Q: What does r2SCAN give for orthorhombic LiRhPb2 (Cmcm, #63)?
A: The cell volume (16 atoms) is 347.8 Å³.

Q: What does PBE give for Ag3TaS2Te2 (Cmm2)?
A: The cell volume is 495.9 Å³ and the number of atoms in the cell is 16.

Task: estimate the r2SCAN result for NaCl-type LaO.
Answer: cell volume 136.5 Å³ and number of atoms in the cell 8

Task: estimate the CHGNet 0.3.0 (machine-learned potential) result for cooperite (PtS).
Answer: cell volume 76.84 Å³, number of formula units Z 2 and volume per atom 19.21 Å³

Q: What does optB88-vdW give for Li2ZnSiTe4 (I-42m)?
A: The cell volume is 471.7 Å³ and the number of formula units Z is 2.

Q: What does PET-OMat-S (machine-learned potential) give for Hf3ZnCd2Ga6 (C2/m)?
A: The cell volume is 430.3 Å³ and the number of formula units Z is 2.

Task: estimate the r2SCAN+SOC result for Sc3HfZr2Ru3Ir3 (Imm2).
Answer: cell volume 405.6 Å³ and number of formula units Z 2

Task: estimate the r2SCAN result for tetragonal FeCo2Cu (P4/nmm, #129).
Answer: cell volume (8 atoms) 90.48 Å³